First-principles data

When Ag1 Cu4 Ir3 (space group Cm) (+0.5% (001) biaxial strain) is calculated with PET-OMAD-S (machine-learned potential), the ΔE vs. the undeformed cell is 0.682 meV atom⁻¹ and the average of the two in-plane principal stresses (tension taken as positive) is 1.611 GPa.
We ran SG4 on Rb3CuI2 (space group Immm) (+0.5% biaxial strain in the (001) plane) and found that its ΔE vs. the undeformed cell is 0.093 meV atom⁻¹ and its average of the two in-plane principal stresses (tension taken as positive) is 0.076 GPa.
When KLi2SbS4 (space group I-42m) (+1.5% shear strain between [110] and [001]) is calculated with MACE-MPA-0 (machine-learned potential), the ΔE vs. the undeformed cell is 0.253 meV atom⁻¹ and the σ<sub>shear</sub> is 0.216 GPa.
We ran SOGGA on akimotoite (magnesium metasilicate) (space group R-3) (ε = +4.5% along [0001], all other strain components zero) and found that its ΔE vs. the undeformed cell is 17.50 meV atom⁻¹ and its uniaxial tensile stress (negative in compression) is 14.05 GPa.